Simulation summary

Holes in ZnGa2Te4 (P-42m) was studied in HSE06 + spin-orbit coupling, where its peak thermoelectric power factor per relaxation time at 300 K equals 6.9 ×10¹⁰ W/(m K² s), its peak thermoelectric power factor per relaxation time at 600 K equals 22 ×10¹⁰ W/(m K² s) and its peak thermoelectric power factor per relaxation time at 900 K equals 45 ×10¹⁰ W/(m K² s). Within HSE06 + spin-orbit coupling, electron transport in Ag2TeS3 (No. 9) is found to have a peak thermoelectric power factor per relaxation time at 300 K of 11 ×10¹⁰ W/(m K² s), a peak thermoelectric power factor per relaxation time at 600 K of 24 ×10¹⁰ W/(m K² s) and a peak thermoelectric power factor per relaxation time at 900 K of 30 ×10¹⁰ W/(m K² s). Within r2SCAN + spin-orbit coupling, holes in Sr2MgP2 (Cmc21) is found to have a peak thermoelectric power factor per relaxation time at 300 K of 8.0 ×10¹⁰ W/(m K² s), a peak thermoelectric power factor per relaxation time at 600 K of 22 ×10¹⁰ W/(m K² s) and a peak thermoelectric power factor per relaxation time at 900 K of 33 ×10¹⁰ W/(m K² s). Within HSE06 + spin-orbit coupling, holes in InSe (I4/mmm) is found to have a peak thermoelectric power factor per relaxation time at 300 K of 9.1 ×10¹⁰ W/(m K² s), a peak thermoelectric power factor per relaxation time at 600 K of 31 ×10¹⁰ W/(m K² s) and a peak thermoelectric power factor per relaxation time at 900 K of 61 ×10¹⁰ W/(m K² s). Electrons in orthorhombic Sr2Si (Pnma) was studied in HSE06 + spin-orbit coupling, where its peak thermoelectric power factor per relaxation time at 300 K equals 7.4 ×10¹⁰ W/(m K² s), its peak thermoelectric power factor per relaxation time at 600 K equals 24 ×10¹⁰ W/(m K² s) and its peak thermoelectric power factor per relaxation time at 900 K equals 40 ×10¹⁰ W/(m K² s). Within HSE06 + spin-orbit coupling, p-type conduction in MoWSe4 (No. 187) is found to have a peak thermoelectric power factor per relaxation time at 300 K of 6.3 ×10¹⁰ W/(m K² s), a peak thermoelectric power factor per relaxation time at 600 K of 14 ×10¹⁰ W/(m K² s) and a peak thermoelectric power factor per relaxation time at 900 K of 22 ×10¹⁰ W/(m K² s). Electron transport in In2(C2O4)(SeO3)2·4H2O (No. 2) was studied in r2SCAN + spin-orbit coupling (remark: The electrons are so heavy that they may hop rather than move in bands, which the calculation assumes), where its peak thermoelectric power factor per relaxation time at 300 K equals 5.1 ×10¹⁰ W/(m K² s), its peak thermoelectric power factor per relaxation time at 600 K equals 4.9 ×10¹⁰ W/(m K² s) and its peak thermoelectric power factor per relaxation time at 900 K equals 3.9 ×10¹⁰ W/(m K² s). Within HSE06 + spin-orbit coupling, p-type conduction in Al10ZnO16 (No. 160) (remark: The holes are so heavy that they may hop rather than move in bands, which the calculation assumes) is found to have a peak thermoelectric power factor per relaxation time at 300 K of 10 ×10¹⁰ W/(m K² s), a peak thermoelectric power factor per relaxation time at 600 K of 9.8 ×10¹⁰ W/(m K² s) and a peak thermoelectric power factor per relaxation time at 900 K of 12 ×10¹⁰ W/(m K² s). Within r2SCAN + spin-orbit coupling, electron transport in UH12C8O6 (No. 2) (remark: The electrons are so heavy that they may hop rather than move in bands, which the calculation assumes) is found to have a peak thermoelectric power factor per relaxation time at 300 K of 1.1 ×10¹⁰ W/(m K² s), a peak thermoelectric power factor per relaxation time at 600 K of 0.61 ×10¹⁰ W/(m K² s) and a peak thermoelectric power factor per relaxation time at 900 K of 0.43 ×10¹⁰ W/(m K² s). Within r2SCAN + spin-orbit coupling, p-type conduction in Ta4InBi3O16 (No. 1) is found to have a peak thermoelectric power factor per relaxation time at 300 K of 8.7 ×10¹⁰ W/(m K² s), a peak thermoelectric power factor per relaxation time at 600 K of 10 ×10¹⁰ W/(m K² s) and a peak thermoelectric power factor per relaxation time at 900 K of 9.1 ×10¹⁰ W/(m K² s). Electron transport in Nb2Sr4O9 (No. 176) was studied in r2SCAN + spin-orbit coupling, where its peak thermoelectric power factor per relaxation time at 300 K equals 5.5 ×10¹⁰ W/(m K² s), its peak thermoelectric power factor per relaxation time at 600 K equals 7.8 ×10¹⁰ W/(m K² s) and its peak thermoelectric power factor per relaxation time at 900 K equals 7.5 ×10¹⁰ W/(m K² s). P-type conduction in Zn2Ca2P3 (No. 12) was studied in r2SCAN + spin-orbit coupling (remark: The undoped crystal's own electrons and holes change the coefficient by 10 μV/K or more up to 10¹⁸ per cm³ at 600 K and up to 10¹⁹ at 900 K, and the second set's often at heavier doping and lower temperature too. Those values hang on the gap, and on giving electrons and holes the same relaxation time. r2SCAN usually makes a gap too narrow. HSE06 gives these bands a gap of 0.98 eV), where its peak thermoelectric power factor per relaxation time at 300 K equals 7.9 ×10¹⁰ W/(m K² s), its peak thermoelectric power factor per relaxation time at 600 K equals 16 ×10¹⁰ W/(m K² s) and its peak thermoelectric power factor per relaxation time at 900 K equals 22 ×10¹⁰ W/(m K² s). Electron transport in barium dihydride (BaH2) (No. 194) was studied in r2SCAN + spin-orbit coupling, where its peak thermoelectric power factor per relaxation time at 300 K equals 11 ×10¹⁰ W/(m K² s), its peak thermoelectric power factor per relaxation time at 600 K equals 32 ×10¹⁰ W/(m K² s) and its peak thermoelectric power factor per relaxation time at 900 K equals 57 ×10¹⁰ W/(m K² s). Within HSE06 + spin-orbit coupling, p-type conduction in Bi4AgF13 (No. 82) (remark: The holes are so heavy that they may hop rather than move in bands, which the calculation assumes) is found to have a peak thermoelectric power factor per relaxation time at 300 K of 2.5 ×10¹⁰ W/(m K² s), a peak thermoelectric power factor per relaxation time at 600 K of 1.7 ×10¹⁰ W/(m K² s) and a peak thermoelectric power factor per relaxation time at 900 K of 1.3 ×10¹⁰ W/(m K² s). P-type conduction in CaSnP2O8 (No. 12) was studied in HSE06 + spin-orbit coupling, where its peak thermoelectric power factor per relaxation time at 300 K equals 15 ×10¹⁰ W/(m K² s), its peak thermoelectric power factor per relaxation time at 600 K equals 24 ×10¹⁰ W/(m K² s) and its peak thermoelectric power factor per relaxation time at 900 K equals 27 ×10¹⁰ W/(m K² s). Within r2SCAN + spin-orbit coupling, electrons in Mg2AsN3 (Cmc21) is found to have a peak thermoelectric power factor per relaxation time at 300 K of 2.2 ×10¹⁰ W/(m K² s), a peak thermoelectric power factor per relaxation time at 600 K of 6.1 ×10¹⁰ W/(m K² s) and a peak thermoelectric power factor per relaxation time at 900 K of 11 ×10¹⁰ W/(m K² s). Within HSE06 + spin-orbit coupling, p-type conduction in HgC12N6H8Br2 (No. 2) is found to have a peak thermoelectric power factor per relaxation time at 300 K of 8.6 ×10¹⁰ W/(m K² s), a peak thermoelectric power factor per relaxation time at 600 K of 13 ×10¹⁰ W/(m K² s) and a peak thermoelectric power factor per relaxation time at 900 K of 14 ×10¹⁰ W/(m K² s). Within HSE06 + spin-orbit coupling, holes in Ga4GeSb2Se (I-42m) is found to have a peak thermoelectric power factor per relaxation time at 300 K of 6.2 ×10¹⁰ W/(m K² s), a peak thermoelectric power factor per relaxation time at 600 K of 23 ×10¹⁰ W/(m K² s) and a peak thermoelectric power factor per relaxation time at 900 K of 45 ×10¹⁰ W/(m K² s). P-type conduction in gallium sesquitelluride (Ga2Te3) (No. 44) was studied in r2SCAN + spin-orbit coupling (remark: The undoped crystal's own electrons and holes change the coefficient by 10 μV/K or more up to 10¹⁸ per cm³ at 600 K and up to 10¹⁹ at 900 K, and the second set's often at heavier doping and lower temperature too. Those values, of which some even have their sign reversed, hang on the gap, and on giving electrons and holes the same relaxation time. r2SCAN usually makes a gap too narrow. HSE06 gives these bands a gap of 0.92 eV), where its peak thermoelectric power factor per relaxation time at 300 K equals 11 ×10¹⁰ W/(m K² s), its peak thermoelectric power factor per relaxation time at 600 K equals 21 ×10¹⁰ W/(m K² s) and its peak thermoelectric power factor per relaxation time at 900 K equals 30 ×10¹⁰ W/(m K² s). Within HSE06 + spin-orbit coupling, electrons in MgAl2Se4 (R-3m) is found to have a peak thermoelectric power factor per relaxation time at 300 K of 22 ×10¹⁰ W/(m K² s), a peak thermoelectric power factor per relaxation time at 600 K of 64 ×10¹⁰ W/(m K² s) and a peak thermoelectric power factor per relaxation time at 900 K of 110 ×10¹⁰ W/(m K² s). Electron transport in Sn3TiO8 (No. 71) was studied in r2SCAN + spin-orbit coupling, where its peak thermoelectric power factor per relaxation time at 300 K equals 8.8 ×10¹⁰ W/(m K² s), its peak thermoelectric power factor per relaxation time at 600 K equals 21 ×10¹⁰ W/(m K² s) and its peak thermoelectric power factor per relaxation time at 900 K equals 28 ×10¹⁰ W/(m K² s). Within r2SCAN + spin-orbit coupling, p-type conduction in CdHgSe2 (No. 31) (remark: The undoped crystal's own electrons and holes change the coefficient by 10 μV/K or more up to 10¹⁸ per cm³ at 300 K, up to 10¹⁹ at 600 K and up to 10²⁰ at 900 K, and the second set's often at heavier doping and lower temperature too. Those values, of which some even have their sign reversed, hang on the gap, and on giving electrons and holes the same relaxation time. r2SCAN usually makes a gap too narrow. HSE06 gives these bands a gap of 0.56 eV) is found to have a peak thermoelectric power factor per relaxation time at 300 K of 5.4 ×10¹⁰ W/(m K² s), a peak thermoelectric power factor per relaxation time at 600 K of 19 ×10¹⁰ W/(m K² s) and a peak thermoelectric power factor per relaxation time at 900 K of 35 ×10¹⁰ W/(m K² s). Within HSE06 + spin-orbit coupling, electrons in Cu2ZnSnS4 (Pmn21) is found to have a peak thermoelectric power factor per relaxation time at 300 K of 1.7 ×10¹⁰ W/(m K² s), a peak thermoelectric power factor per relaxation time at 600 K of 5.6 ×10¹⁰ W/(m K² s) and a peak thermoelectric power factor per relaxation time at 900 K of 14 ×10¹⁰ W/(m K² s). P-type conduction in pyrochlore Ta2Sn2O7 was studied in r2SCAN + spin-orbit coupling (remark: The undoped crystal's own electrons and holes change the coefficient by 10 μV/K or more up to 10¹⁸ per cm³ at 900 K, and the second set's often at heavier doping and lower temperature too. Those values hang on the gap, and on giving electrons and holes the same relaxation time. r2SCAN usually makes a gap too narrow. HSE06 gives these bands a gap of 2.27 eV; The holes are so heavy that they may hop rather than move in bands, which the calculation assumes), where its peak thermoelectric power factor per relaxation time at 300 K equals 13 ×10¹⁰ W/(m K² s), its peak thermoelectric power factor per relaxation time at 600 K equals 10 ×10¹⁰ W/(m K² s) and its peak thermoelectric power factor per relaxation time at 900 K equals 7.9 ×10¹⁰ W/(m K² s). Within HSE06 + spin-orbit coupling, electron transport in HgCaO2 (No. 166) is found to have a peak thermoelectric power factor per relaxation time at 300 K of 20 ×10¹⁰ W/(m K² s), a peak thermoelectric power factor per relaxation time at 600 K of 48 ×10¹⁰ W/(m K² s) and a peak thermoelectric power factor per relaxation time at 900 K of 76 ×10¹⁰ W/(m K² s). Within r2SCAN + spin-orbit coupling, holes in Sc11Nb3O24 (P1) is found to have a peak thermoelectric power factor per relaxation time at 300 K of 9.8 ×10¹⁰ W/(m K² s), a peak thermoelectric power factor per relaxation time at 600 K of 13 ×10¹⁰ W/(m K² s) and a peak thermoelectric power factor per relaxation time at 900 K of 13 ×10¹⁰ W/(m K² s). Electron transport in ZnNa2Ge2S6 (No. 9) was studied in HSE06 + spin-orbit coupling, where its peak thermoelectric power factor per relaxation time at 300 K equals 8.7 ×10¹⁰ W/(m K² s), its peak thermoelectric power factor per relaxation time at 600 K equals 17 ×10¹⁰ W/(m K² s) and its peak thermoelectric power factor per relaxation time at 900 K equals 21 ×10¹⁰ W/(m K² s). Within HSE06 + spin-orbit coupling, p-type conduction in vacancy-ordered double perovskite cesium hexachloroplatinate(IV) (remark: The holes are so heavy that they may hop rather than move in bands, which the calculation assumes) is found to have a peak thermoelectric power factor per relaxation time at 300 K of 7.7 ×10¹⁰ W/(m K² s), a peak thermoelectric power factor per relaxation time at 600 K of 6.1 ×10¹⁰ W/(m K² s) and a peak thermoelectric power factor per relaxation time at 900 K of 6.3 ×10¹⁰ W/(m K² s). Within r2SCAN + spin-orbit coupling, holes in Sc2O2Te (I4/mmm) (remark: The undoped crystal's own electrons and holes change the coefficient by 10 μV/K or more up to 10¹⁹ per cm³ at 600 K and up to 10²⁰ at 900 K, and the second set's often at heavier doping and lower temperature too. Those values hang on the gap, and on giving electrons and holes the same relaxation time. r2SCAN usually makes a gap too narrow. HSE06 gives these bands a gap of 0.55 eV) is found to have a peak thermoelectric power factor per relaxation time at 300 K of 33 ×10¹⁰ W/(m K² s), a peak thermoelectric power factor per relaxation time at 600 K of 66 ×10¹⁰ W/(m K² s) and a peak thermoelectric power factor per relaxation time at 900 K of 100 ×10¹⁰ W/(m K² s). Holes in tetragonal BaTiO3 (P4mm) was studied in HSE06 + spin-orbit coupling, where its peak thermoelectric power factor per relaxation time at 300 K equals 14 ×10¹⁰ W/(m K² s), its peak thermoelectric power factor per relaxation time at 600 K equals 28 ×10¹⁰ W/(m K² s) and its peak thermoelectric power factor per relaxation time at 900 K equals 47 ×10¹⁰ W/(m K² s). P-type conduction in BGGSe (BaGa2GeSe6) (No. 1) was studied in HSE06 + spin-orbit coupling, where its peak thermoelectric power factor per relaxation time at 300 K equals 14 ×10¹⁰ W/(m K² s), its peak thermoelectric power factor per relaxation time at 600 K equals 26 ×10¹⁰ W/(m K² s) and its peak thermoelectric power factor per relaxation time at 900 K equals 34 ×10¹⁰ W/(m K² s). Within r2SCAN + spin-orbit coupling, electron transport in Ga7S10 (No. 155) is found to have a peak thermoelectric power factor per relaxation time at 300 K of 12 ×10¹⁰ W/(m K² s), a peak thermoelectric power factor per relaxation time at 600 K of 18 ×10¹⁰ W/(m K² s) and a peak thermoelectric power factor per relaxation time at 900 K of 20 ×10¹⁰ W/(m K² s).